First-principles data

AuCs3Te (#194) by PET-OMAD-S (machine-learned potential) -> cell volume (Z = 2) 607.0 Å³